We ran r²SCAN on CrCuAl [P4/nmm] and found that its volume of the conventional unit cell (6 atoms) is 73.73 Å³ and its volume per atom is 12.29 Å³.
We ran PBEsol on NaKCl2 [Cmcm] and found that its volume of the conventional unit cell is 447.2 Å³, its number of formula units Z is 4 and its volume per atom is 27.95 Å³.
When GaAlAs2 [P3m1] is calculated with r²SCAN, the volume of the conventional unit cell (12 atoms) is 273.9 Å³ and the volume per atom is 22.82 Å³.
We ran r²SCAN on Mg5N2S2 [P-3m1] and found that its volume of the conventional unit cell (9 atoms) is 142.6 Å³ and its volume per atom is 15.84 Å³.
When Al5NPAs3 [R3m] is calculated with GFN1-xTB (tight binding), the volume of the conventional unit cell (hexagonal axes) is 591.8 Å³ and the number of formula units Z is 3.
When Cu2RuS3 [C2/m] is calculated with r2SCAN+rVV10, the volume of the conventional unit cell is 377.8 Å³ and the number of atoms in the cell is 24.
We ran r²SCAN on TiNbN2 [Pmma] and found that its volume of the conventional unit cell (Z = 2) is 80.74 Å³ and its volume per atom is 10.09 Å³.
We ran HSE06 on Li2SrGeS4 [I-42m] and found that its volume of the conventional unit cell is 336.2 Å³ and its number of formula units Z is 2.